formula & space group & method & computed optical absorption onset relative to E$_g$ [eV] & direct absorption onset at α = 10 μm⁻¹ [eV] & α$_{dir}$(589 nm) [per μm] & ideal PCE at 0.5 μm absorber thickness (direct transitions only) [%] \\
\hline
Tl6AtBr5 & C2/m & r²SCAN+rVV10 shifted to the HSE06 gap & 0.08 & 3.43 & 0.00 & 10.2 \\